Simulation summary

Formula  Functional  μ$_{spin}$(Mn) [μ_B]
Ni2In-type GaPtMn  optB86b-vdW  3.53